First-principles data

r²SCAN+rVV10 run on Ag1 F1 Hg4 O4 [#15] finished: cell volume (Z = 4) = 626.4 Å³
PET-OMAD-S (machine-learned potential) run on YCu3P [I4mm] finished: cell volume V = 148.0 Å³, number of formula units Z = 2
RPBE run on zinc-blende SiGe [F-43m] finished: unit cell volume = 183.5 Å³, number of formula units Z = 4
MACE-MPA-0 (machine-learned potential) run on Bi1 La1 Lu1 Sb1 [#160] finished: cell volume V (hexagonal axes, 12 atoms) = 389.9 Å³
PBEsol run on C1 Hf1 Lu1 Pb1 [#186] finished: volume of the unit cell = 150.0 Å³, number of formula units Z = 2, volume per atom = 18.75 Å³
PBE run on Ca2BiTaO6 [I4/m] finished: volume of the conventional unit cell = 288.4 Å³, number of formula units Z = 2, volume per atom = 14.42 Å³
r2SCAN run on Co2 Ge2 Hf1 [#139] finished: unit cell volume (10 atoms) = 141.7 Å³, volume per atom = 14.17 Å³
LDA run on Al1 Ga1 N2 [#156] finished: unit cell volume (4 atoms) = 42.77 Å³
rev-vdW-DF2 run on beryllium chloride [#164] finished: unit cell volume = 51.70 Å³, number of formula units Z = 1
LAK run on Ti3Cu [Fm-3m] (remark: doubtful: the cells may be in different spin or electronic states, so their differences needn't come from the stated change) finished: unit-cell volume (16 atoms) = 271.3 Å³
r2SCAN run on La2NiInO6 [P21/c] finished: volume of the unit cell (20 atoms) = 258.2 Å³, volume per atom = 12.91 Å³
PBEsol run on Cl6 Cs2 In1 Tl1 [#123] finished: cell volume = 322.7 Å³, number of atoms in the cell = 10